Computed values

* IrNiGe2 [Pmn2_1]: GGA-PBEsol unit cell volume (8 atoms) 115.5 Å³
* SnTe (stannous telluride) [I4_1md]: revTPSS unit cell volume (Z = 4) 256.1 Å³